Within r²SCAN, BaPtF (R-3m) (at 300 K) is found to have a median free path (heat carriers) of 38 nm, a median speed (heat carriers) of 1.8 km/s and a median lifetime (heat carriers) of 22 ps. Mg4Se3S (Pm-3m) (at 300 K) was studied in r²SCAN, where its median free path (heat carriers) equals 430 nm, its median speed (heat carriers) equals 3.3 km/s and its median lifetime (heat carriers) equals 160 ps. AlGeS (R-3m) (at 300 K) was studied in r²SCAN+rVV10, where its median free path (heat carriers) equals 86 nm, its median speed (heat carriers) equals 2.9 km/s and its median lifetime (heat carriers) equals 32 ps. LaYSe3 (Pnma) (at 600 K) was studied in r²SCAN+rVV10, where its median free path (heat carriers) equals 6.9 nm, its median speed (heat carriers) equals 2.2 km/s and its median lifetime (heat carriers) equals 2.8 ps. Cu2MnCr3Se8 (R-3m) (at 300 K) was studied in r²SCAN, where its median free path (heat carriers) equals 94 nm, its median speed (heat carriers) equals 2.2 km/s and its median lifetime (heat carriers) equals 36 ps. Within r²SCAN, BaMg2Hf2O7 (I4/mmm) (at 300 K) is found to have a median free path (heat carriers) of 7.5 nm, a median speed (heat carriers) of 2.9 km/s and a median lifetime (heat carriers) of 3.1 ps. Within r²SCAN+U, Sr2FeSbO6 (P21/c) (at 300 K) is found to have a median free path (heat carriers) of 5.5 nm, a median speed (heat carriers) of 2.7 km/s and a median lifetime (heat carriers) of 2.7 ps. Within r²SCAN, Rh2(SeO3)3 (P63/m) (at 300 K) is found to have a median free path (heat carriers) of 82 nm, a median speed (heat carriers) of 2.4 km/s and a median lifetime (heat carriers) of 32 ps. Within r²SCAN+rVV10, ScSbSe3 (P2_1/m) (at 300 K) is found to have a median free path (heat carriers) of 59 nm, a median speed (heat carriers) of 2.0 km/s and a median lifetime (heat carriers) of 28 ps. Within r²SCAN+rVV10, MnSn4Te5 (I4) (at 300 K) is found to have a median free path (heat carriers) of 5.2 nm, a median speed (heat carriers) of 1.4 km/s and a median lifetime (heat carriers) of 3.1 ps. Within r²SCAN, Ho2ZnS4 (Pnma) (at 600 K) is found to have a median free path (heat carriers) of 52 nm, a median speed (heat carriers) of 2.1 km/s and a median lifetime (heat carriers) of 24 ps. VMoF6 (R-3) (at 600 K) was studied in r²SCAN+U, where its median free path (heat carriers) equals 12 nm, its median speed (heat carriers) equals 3.5 km/s and its median lifetime (heat carriers) equals 3.4 ps. Rb2Ti(IO3)6 (R-3) (at 600 K) was studied in r²SCAN, where its median free path (heat carriers) equals 5.5 nm, its median speed (heat carriers) equals 1.9 km/s and its median lifetime (heat carriers) equals 2.8 ps. Within r²SCAN+rVV10, Cs5Nb2S4Br9 (Immm) (at 300 K) is found to have a median free path (heat carriers) of 9.9 nm, a median speed (heat carriers) of 1.2 km/s and a median lifetime (heat carriers) of 7.6 ps. SrY2S4 (Pnma) (at 300 K) was studied in r²SCAN, where its median free path (heat carriers) equals 25 nm, its median speed (heat carriers) equals 2.6 km/s and its median lifetime (heat carriers) equals 7.8 ps. MnSc2O4 (Fd-3m) (at 300 K) was studied in r²SCAN+U, where its median free path (heat carriers) equals 100 nm, its median speed (heat carriers) equals 3.8 km/s and its median lifetime (heat carriers) equals 25 ps. Sr6P3N (R-3) (at 300 K) was studied in r²SCAN+rVV10, where its median free path (heat carriers) equals 41 nm, its median speed (heat carriers) equals 2.0 km/s and its median lifetime (heat carriers) equals 19 ps. Within r²SCAN+U, NiMn4O8 (C2/m) (at 600 K) is found to have a median free path (heat carriers) of 16 nm, a median speed (heat carriers) of 4.0 km/s and a median lifetime (heat carriers) of 3.7 ps. Within r²SCAN+U, MnFeSi2O6 (C2/c) (at 600 K) is found to have a median free path (heat carriers) of 4.4 nm, a median speed (heat carriers) of 3.1 km/s and a median lifetime (heat carriers) of 1.5 ps. Within r²SCAN, KNd2NbO6 (C2/m) (at 600 K) is found to have a median free path (heat carriers) of 16 nm, a median speed (heat carriers) of 2.7 km/s and a median lifetime (heat carriers) of 5.1 ps. Within r²SCAN, Ag3CuF8 (R-3m) (at 300 K) is found to have a median free path (heat carriers) of 8.8 nm, a median speed (heat carriers) of 2.0 km/s and a median lifetime (heat carriers) of 3.9 ps. Within r²SCAN+rVV10, SrCaZnSbAs (Cmc2_1) (at 300 K) is found to have a median free path (heat carriers) of 17 nm, a median speed (heat carriers) of 1.9 km/s and a median lifetime (heat carriers) of 9.2 ps. Within r²SCAN, LaNbO4 (P2/c) (at 600 K) is found to have a median free path (heat carriers) of 9.1 nm, a median speed (heat carriers) of 3.0 km/s and a median lifetime (heat carriers) of 2.7 ps. Within r²SCAN, SrAgO2 (C2/m) (at 300 K) is found to have a median free path (heat carriers) of 18 nm, a median speed (heat carriers) of 2.0 km/s and a median lifetime (heat carriers) of 11 ps. Within r²SCAN+U, AlVAsO6 (P42nm) (at 300 K) is found to have a median free path (heat carriers) of 71 nm, a median speed (heat carriers) of 5.0 km/s and a median lifetime (heat carriers) of 11 ps. Within r²SCAN+U, SrV3O7 (Pnma) (at 600 K) is found to have a median free path (heat carriers) of 3.0 nm, a median speed (heat carriers) of 2.4 km/s and a median lifetime (heat carriers) of 1.4 ps. Within r²SCAN+rVV10, Cs2HgO2 (I4/mmm) (at 300 K) is found to have a median free path (heat carriers) of 9.1 nm, a median speed (heat carriers) of 1.3 km/s and a median lifetime (heat carriers) of 7.0 ps. Within r²SCAN, MnV3S8 (P63mc) (at 600 K) is found to have a median free path (heat carriers) of 25 nm, a median speed (heat carriers) of 3.0 km/s and a median lifetime (heat carriers) of 6.8 ps. P-Cu2WS4 (at 300 K) was studied in r²SCAN+rVV10, where its median free path (heat carriers) equals 54 nm, its median speed (heat carriers) equals 2.3 km/s and its median lifetime (heat carriers) equals 23 ps. BaCa2Se3 (P-3m1) (at 600 K) was studied in r²SCAN+rVV10, where its median free path (heat carriers) equals 11 nm, its median speed (heat carriers) equals 2.0 km/s and its median lifetime (heat carriers) equals 5.3 ps. InS (Pnnm) (at 300 K) was studied in r²SCAN, where its median free path (heat carriers) equals 97 nm, its median speed (heat carriers) equals 1.9 km/s and its median lifetime (heat carriers) equals 46 ps. KV(SO4)2 (R-3) (at 300 K) was studied in r²SCAN+U, where its median free path (heat carriers) equals 5.7 nm, its median speed (heat carriers) equals 2.7 km/s and its median lifetime (heat carriers) equals 2.3 ps.